DFT results

At the r2SCAN shifted to the HSE06 gap level, Cu3O5B [P21/c, No. 14] shows a principal refractive index at 589 nm (23° from a) of 1.87, a refractive index n along [010] at λ = 589 nm of 1.63 and a n at 589 nm along the indicatrix axis 20° from the crystallographic c axis of 3.16.
At the r2SCAN shifted to the HSE06 gap with spin–orbit coupling level, BiCaSrI [R-3m, No. 166] shows an ordinary refractive index at 589 nm of 3.02 and an index of refraction for c-polarized light (589 nm) of 2.80.
According to r2SCAN shifted to the HSE06 gap with spin–orbit coupling, Bi3LiS5 [C2/m, No. 12] has a refractive index at 589 nm normal to the ab plane of 3.96, a refractive index for 589 nm light polarised parallel to the a-axis of 4.41 and a refractive index n along [010] at λ = 589 nm of 4.87.
According to r2SCAN shifted to the HSE06 gap, Rb2MgSe2O6 [R-3m, No. 166] has an ordinary refractive index at 589 nm of 1.82 and an index of refraction for c-polarized light (589 nm) of 1.67.
According to LAK, Pt3NiSi8 [Pm-3m, No. 221] (+2.4% biaxial strain in the (110) plane) (remark: doubtful) has a real part of the complex refractive index at 589 nm of 3.217 and an imaginary part of the refractive index at 589 nm of 1.575.
Experimentally, O2 (solid) has a refractive index of 1.25 (4 K). At the r2SCAN+rVV10 shifted to the HSE06 gap level, oxygen [P42/mnm, No. 136] shows an ordinary refractive index at 589 nm of 1.50 and an index of refraction for c-polarized light (589 nm) of 1.47.
At the r2SCAN+rVV10 shifted to the HSE06 gap level, ScKGeBr6 [P-31c, No. 163] shows an ordinary refractive index at 589 nm of 2.11 and an index of refraction for c-polarized light (589 nm) of 1.99.
According to r2SCAN+rVV10 shifted to the HSE06 gap, Cu2K2Cl7 [P-1, No. 2] has a principal refractive index at 589 nm (51° from a) of 1.03, a n at 589 nm along the indicatrix axis 34° from the crystallographic c axis of 1.77 and a principal refractive index at 589 nm (43° from a) of 1.66.
According to r2SCAN+rVV10 shifted to the HSE06 gap, RbBePuSe3 [P21/m] has a n at 589 nm along the indicatrix axis 29° from the crystallographic c axis of 2.13, a principal refractive index at 589 nm (47° from a) of 2.53 and a refractive index n along [010] at λ = 589 nm of 2.72.
At the r2SCAN+rVV10 shifted to the HSE06 gap level, CeLaGeCl2 [P3m1, No. 156] shows an ordinary refractive index at 589 nm of 2.75 and an index of refraction for c-polarized light (589 nm) of 3.32.
According to r2SCAN shifted to the HSE06 gap, ScLi2O2F [Pmmn, No. 59] has a refractive index for 589 nm light polarised parallel to the a-axis of 1.81, a refractive index n along [010] at λ = 589 nm of 1.77 and an index of refraction for c-polarized light (589 nm) of 1.76.
At the r2SCAN+rVV10 shifted to the HSE06 gap level, Ba2OS [Pmn21, No. 31] shows a refractive index for 589 nm light polarised parallel to the a-axis of 2.12, a refractive index n along [010] at λ = 589 nm of 2.14 and an index of refraction for c-polarized light (589 nm) of 2.14.
According to r2SCAN+rVV10 shifted to the HSE06 gap, RbK2NaCl4 [Cmcm] has a refractive index for 589 nm light polarised parallel to the a-axis of 1.55, a refractive index n along [010] at λ = 589 nm of 1.55 and an index of refraction for c-polarized light (589 nm) of 1.54.
At the r2SCAN shifted to the HSE06 gap level, PaRbCs2O4 [P2/m, No. 10] shows a principal refractive index at 589 nm (53° from a) of 1.82, a refractive index n along [010] at λ = 589 nm of 1.88 and a n at 589 nm along the indicatrix axis 30° from the crystallographic c axis of 1.92.
According to r2SCAN+rVV10 shifted to the HSE06 gap, C13H13NO2 [P21, No. 4] has a principal refractive index at 589 nm (44° from a) of 1.72, a refractive index n along [010] at λ = 589 nm of 1.79 and a n at 589 nm along the indicatrix axis 40° from the crystallographic c axis of 1.94.
At the r2SCAN+U shifted to the HSE06 gap level, FeCa2SbO6 [P21/c, No. 14] shows a refractive index at 589 nm normal to the ab plane of 2.06, a principal refractive index at 589 nm (32° from a) of 2.07 and a RI at 589 nm (vibration direction 32° from b) of 2.09.
At the r2SCAN+rVV10 shifted to the HSE06 gap level, AuK3Cs2P2 [P63/mmc, No. 194] shows an ordinary refractive index at 589 nm of 2.49 and an index of refraction for c-polarized light (589 nm) of 3.07.
In the lab, Ce(CO3)F (P-62c) shows a refractive index of 1.717 (bastnaesite, at 589 nm, in the basal plane) and a refractive index of 1.817 (bastnaesite, at 589 nm, along c). At the r2SCAN+U shifted to the HSE06 gap level, Ce(CO3)F [P-62c] shows an ordinary refractive index at 589 nm of 1.69 and an index of refraction for c-polarized light (589 nm) of 1.76.
According to r2SCAN+rVV10 shifted to the HSE06 gap, AgTl2PSe4 [I-4, No. 82] has an ordinary refractive index at 589 nm of 3.44 and an index of refraction for c-polarized light (589 nm) of 3.24.
In experiments on SbSI (phase not stated), the refractive index is 3.8 (greatest principal value) and the refractive index is 3.2 (single crystal, middle principal value, typical value). According to r2SCAN+rVV10 shifted to the HSE06 gap, paraelectric antimony sulfoiodide has a refractive index for 589 nm light polarised parallel to the a-axis of 3.06, a refractive index n along [010] at λ = 589 nm of 4.04 and an index of refraction for c-polarized light (589 nm) of 3.72.
At the r2SCAN+rVV10 shifted to the HSE06 gap level, C6H14N8O4 [P21/c, No. 14] shows a principal refractive index at 589 nm (29° from a) of 1.50, a refractive index n along [010] at λ = 589 nm of 1.86 and a n at 589 nm along the indicatrix axis 12° from the crystallographic c axis of 1.88.
According to r2SCAN+rVV10 shifted to the HSE06 gap, Sn2UNa3Se6 [C2/m, No. 12] has a refractive index at 589 nm normal to the ab plane of 2.78, a RI at 589 nm (vibration direction 37° from b) of 3.18 and a principal refractive index at 589 nm (37° from a) of 3.23.
According to r2SCAN+rVV10 shifted to the HSE06 gap, InNaRb2I4 [P2/m, No. 10] has a refractive index at 589 nm nearly normal to the bc plane of 1.99, a refractive index n along [010] at λ = 589 nm of 2.01 and a n at 589 nm along the indicatrix axis 9° from the crystallographic c axis of 2.03.
According to r2SCAN+rVV10 shifted to the HSE06 gap, CdAgRbTe2 [I-4m2, No. 119] has an ordinary refractive index at 589 nm of 2.88 and an index of refraction for c-polarized light (589 nm) of 3.06.